r²SCAN run on cubic Cd1 O12 Tl4 U3 (space group Im-3m) finished: thallium 6s occupation number per atom = 1.8, occupied Tl 6s band centre relative to the VBM = -2.73 eV, thallium 6p occupation number per atom = 0.5, occupied Tl 6p band centre relative to the VBM = -2.98 eV, cadmium 4d occupation number per atom = 9.9, occupied Cd 4d band centre relative to the VBM = -6.95 eV
HSE06 run on orthorhombic Ag1 Au2 Ca6 Mg3 (space group Cmmm) finished: average DOS within approximately ±0.4 eV of the Fermi level = 0.630 states/eV per atom, ΔH_mix relative to Ca2MgAu (P4/mmm) and Ca2MgAg (P4/mmm) = -0.295 meV per atom
r²SCAN run on monoclinic Gd2 O6 Ti1 Zn1 (space group P21/c) finished: shear modulus = 77 GPa, Young's modulus E = 202 GPa
PBEsol run on orthorhombic diindium selenide (space group Pnnm), under 2 GPa finished: V/N = 26.0 Å3/atom
r²SCAN run on Hf2Co3Ru (space group P63/mmc) finished: absolute value of the spin moment μS at the Hf site (SOC included) = 0.16 μ_B, absolute value of the spin moment μS at the Co site (SOC included) = 1.46 μ_B
HSE06 run on trigonal N6 V1 Zr5 (space group P-3m1) (remark: not the ground state; doubtful) finished: theoretical Eg = 0.00 eV
HSE06 run on Cd4SnGeO8 (space group F-43m), neutral Sn vacancy, 56-atom cell (remark: doubtful) finished: theoretical maximum gap around the Fermi energy = 1.047 eV
r²SCAN run on monoclinic La4 Pd2 Ru1 (space group C2/m) finished: lanthanum 5d occupation number per atom = 2.1, mean energy of the filled lanthanum 5d states measured from the Fermi level = -1.92 eV, lanthanum 4f occupation number per atom = 0.2, mean energy of the filled lanthanum 4f states measured from the Fermi level = -1.93 eV, ruthenium 4d occupation number per atom = 7.4, mean energy of the filled ruthenium 4d states measured from the Fermi level = -2.06 eV
r2SCAN+rVV10 run on hexagonal LiAsF6·3H2O (space group P63mc) finished: mh* (∥ c) = 1.2 m_0
r2SCAN+rVV10 shifted to the HSE06 gap run on C15H13ClNO2PSe (space group P-1) finished: index of refraction at 48° to the b-axis for a wavelength of 589 nm = 1.81, refractive index at 589 nm in a direction 26° from the a axis = 1.86, n at 589 nm along the indicatrix axis 36° from the crystallographic c axis = 1.95
GAM run on orthorhombic As2 In4 N1 P1 (space group Pmm2) finished: E_f = 0.12 eV atom⁻¹
optPBE-vdW run on orthorhombic Ge1 Pd1 Te1 (space group Pmn21) finished: theoretical Eg = 0.00 eV
r²SCAN run on rhombohedral Cu1 Ni8 Zr3 (space group R3m) finished: B0 = 185 GPa
the study of a defect (r2SCAN+rVV10, against HSE06's band edges) run on tetragonal Hg4 Mg1 Se5 (space group I-4m2), fluorine interstitial (F_i) finished: ΔHf of the defect at EF = E_VBM + Eg/2 in its most favorable growth limit = 1.39 eV, energy to form the interstitial from its elemental reservoir at a mid-gap Fermi level = -2.97 eV
r²SCAN run on monoclinic Cs1 Li1 O3 Pu1 (space group P21/m) finished: saturation magnetization = 0.43 T
HSE06 run on rhombohedral Co1 Fe2 Mn2 (space group R3m) finished: theoretical Eg = 0.00 eV
r²SCAN run on orthorhombic Cs2 Mg3 P4 Sn1 (space group Ibam) finished: V/N = 28.4 Å3/atom
LDA run on LiTi2IO6 (space group R3) (remark: doubtful: it includes the strain energy of another functional's geometry) finished: E_f = -2.45 eV atom⁻¹
PBEsol run on ZrRuMnAl (space group F-43m), -0.8% uniaxial strain along [001] finished: theoretical Eg = 0.00 eV
r2SCAN+rVV10 run on Cs2LiNp2S6 (space group C2/m) finished: on-site magnetic moment m_Np = 2.67 μ_B
r2SCAN+rVV10 run on monoclinic I6 Na2 Rb1 Tl3 (space group C2/m) finished: V/N = 40.1 Å3/atom
r²SCAN run on zinc-blende copper monoiodide finished: energy of cohesion = 2.77 eV atom⁻¹ [observed: cohesive energy 2.66 eV per atom (heats of formation)]
r2SCAN+rVV10 run on Ba4Cr2US9 (space group P321) finished: energy above hull (E_hull) = 0.0 meV per atom, energy of cohesion = 5.11 eV atom⁻¹, density ρ = 4.97 g/cm3, formation energy with SOC = -1.983 eV atom⁻¹
PBEsol run on Tc9Al8Ge10 (space group I4mm) finished: net spin moment = 0.00 μB per atom
r2SCAN with HSE06 band edges run on ZnAlAsS (space group R3m), S on As's site, in the growth that favours it most finished: energy of defect formation with the Fermi level at the gap centre = 0.33 eV
r2SCAN+rVV10 run on Cr2O3 (0001)/MgAl2C2 (0001) interface finished: work of separation per unit area = 1.45 J/m^2, minimum interfacial distance = 1.95 angstrom, interface dipole Δ = -0.53 eV
r²SCAN run on CaPdPtIn2 (space group P4/nmm) finished: average volume of calcium atoms by Bader partitioning = 14.8 Å³, average volume of palladium atoms by Bader partitioning = 23.4 Å³, average volume of platinum atoms by Bader partitioning = 29.8 Å³, average volume of indium atoms by Bader partitioning = 21.0 Å³
r2SCAN+U run on triclinic B2 Ba1 Mo1 O6 (space group P-1) finished: hole mass mh at 9° off the b-axis = 2.8 m_0, hole effective mass at 9° from the a* axis = 7.8 m_0, mh at 2° to [001] = 36 m_0
HSE06+SOC run on orthorhombic Al2 Si2 Sr3 (space group Immm) finished: Seebeck coefficient at zero doping and T = 300 K = -2 uV/K, Seebeck coefficient at zero doping and T = 600 K = -4 uV/K, Seebeck coefficient at zero doping and T = 900 K = -7 uV/K
r²SCAN run on rhombohedral Nb3 Np1 O12 Rb2 (space group R-3m) finished: m*_DOS (electrons) = 38 m_0, effective density of states in the conduction band at 300 K = 6e+21 per cm³, energy difference between the first and second conduction bands = 0.47 eV, effective mass of holes = 2.9 m_0, effective hole mass for density of states calculations = 6.0 m_0, Nv at 300 K = 3.7e+20 per cm³
HSE06 run on tetragonal Ag6 O8 S1 Sn1 (space group I41/amd), (110) plane strained biaxially by +1% finished: theoretical lowest direct band-gap energy E_dir = 0.556 eV
r2SCAN+SOC run on ZrF4 (space group Ccce) finished: spin-orbit-induced spin splitting in the valence band = 0.00 meV, linear spin-splitting coefficient for holes = 0.00 eV Å, spin splitting ΔCB = 0.00 meV, coefficient α of the linear-in-k spin splitting in the conduction band = 0.00 eV Å